CBrN [I4mm] was studied in DFT-LDA, where its volume of the conventional unit cell equals 142.0 Å³ and its number of atoms in the cell equals 6.
AuBi2F12 [P-1, triclinic] was studied in rVV10, where its cell volume V (Z = 1) equals 217.5 Å³.
Within r2SCAN meta-GGA, PaU2Sb2N3 [P4/nmm] is found to have a cell volume of 319.0 Å³ and a number of formula units Z of 2.
Within MACE-MPA-0 (machine-learned potential), PtPdTe2Se2 [Pm, monoclinic] is found to have a cell volume (Z = 1) of 140.9 Å³.